DFT results

Ti₆Li₂ZnSn₃ in C2/m was studied in PET-OMat-S (machine-learned potential), where its volume of the unit cell (24 atoms) equals 417.9 Å³ and its volume per atom equals 17.41 Å³.
3R-calcium digermanide was studied in DFT (PBE), where its volume of the conventional unit cell (hexagonal axes, Z = 3) equals 220.9 Å³ and its volume per atom equals 24.55 Å³.
Within DFT-LDA, MgZrCu in P4/nmm is found to have a cell volume V (Z = 2) of 106.0 Å³ and a volume per atom of 17.67 Å³.
BaGe7P12 in R-3 was studied in DFT (PBEsol), where its cell volume V (hexagonal axes) equals 1271 Å³, its number of formula units Z equals 3 and its volume per atom equals 21.19 Å³.
Within r2SCAN+rVV10, GeSb₂O₅ in Cmc2₁ is found to have a cell volume V (32 atoms) of 446.4 Å³.
Within PET-MAD-S 1.6+D3(BJ) (machine-learned potential), GaScN2 in C2/m is found to have a unit-cell volume (16 atoms) of 164.9 Å³.
Cr₂FeAl in Immm was studied in DFT (PBEsol), where its volume of the conventional unit cell equals 90.05 Å³ and its number of formula units Z equals 2.
Within DFT-LDA, Rh₃Au in Pm3̄m is found to have a unit cell volume (Z = 1) of 56.86 Å³ and a volume per atom of 14.22 Å³.
LaYTa2O8 in C2 was studied in DFT (PBEsol), where its volume of the conventional unit cell (Z = 2) equals 307.4 Å³ and its volume per atom equals 12.81 Å³.
Sb4SeTe5 in R-3m was studied in optB88-vdW, where its cell volume V (hexagonal axes) equals 1011 Å³, its number of formula units Z equals 3 and its volume per atom equals 33.71 Å³.
InAlPSb in R3m was studied in DFT (PBE), where its volume of the unit cell (hexagonal axes) equals 338.6 Å³, its number of formula units Z equals 3 and its volume per atom equals 28.21 Å³.
Within PET-OMat-S (machine-learned potential), Cs₄BiNbBr₁₂ in R3̄m is found to have a unit cell volume (hexagonal axes) of 2264 Å³ and a number of atoms in the cell of 54.
Ga₂PAs in P3m1 was studied in PET-OMat-S (machine-learned potential), where its cell volume V equals 89.25 Å³, its number of formula units Z equals 1 and its volume per atom equals 22.31 Å³.
Within DFT (r2SCAN), Cu2S in Pn-3m is found to have a volume of the unit cell (6 atoms) of 118.2 Å³.
Within MS-B86bl, LaPt₂Au₂ in Immm is found to have a unit cell volume (Z = 2) of 200.5 Å³.
Within optB86b-vdW, Nb5Ge3 in I4/mcm is found to have a unit cell volume of 530.2 Å³ and a number of atoms in the cell of 32.
Within r2SCAN+rVV10, Re₂Te₃S in P1̄ is found to have a volume of the unit cell of 290.9 Å³ and a number of atoms in the cell of 12.
antiperovskite Sr₃PbO was studied in revPBE+D3(BJ), where its cell volume V (5 atoms) equals 136.3 Å³ and its volume per atom equals 27.26 Å³.
dihafnium silicide in I4/mcm was studied in DFT (PBEsol), where its unit cell volume equals 218.1 Å³, its number of formula units Z equals 4 and its volume per atom equals 18.17 Å³.
Within DFT (r2SCAN), K₃Na(SeS)(CO₃) in P3m1 is found to have a conventional cell volume of 221.5 Å³ and a number of formula units Z of 1.
La₂Pd₂GeAs in P6̄m2 was studied in r2SCAN+D3(BJ)-ATM+SOC, where its volume of the unit cell equals 135.3 Å³ and its number of atoms in the cell equals 6.
W2Sn3S6Se4 in P3m1 was studied in r2SCAN+rVV10, where its volume of the conventional unit cell equals 333.3 Å³ and its number of atoms in the cell equals 15.
La₃As₄ in I4/mmm was studied in r2SCAN+rVV10, where its unit cell volume (Z = 2) equals 411.9 Å³.
Sc₈Sn₃Bi in I4mm was studied in DFT (r2SCAN), where its unit-cell volume equals 576.9 Å³ and its number of atoms in the cell equals 24.